Calculated properties

Within r²SCAN, MgPd [R-3m] is found to have a density of states within about 0.4 eV of the Fermi level of 0.364 states/eV per atom. The vanadium vacancy (Vac_V) in VK3O3S [P21/m] was studied in DD-RSH-CAM (remark: further charges may be stable), where its transition level above valence band (+1/0) equals 3.40 eV. Within r²SCAN, HgCaI2 [R-3m] ((11-20) in-plane biaxial strain of +4.5%, no out-of-plane cell relaxation) is found to have a computed smallest direct gap of 3.865 eV. Within r²SCAN, LaB2O4Cl [P-1] (temp. 600 K) is found to have a frequency below which heat is carried in 100 nm grains (50%) of 447 cm-1 and a frequency below which heat is carried in 100 nm grains (90%) of 969 cm-1.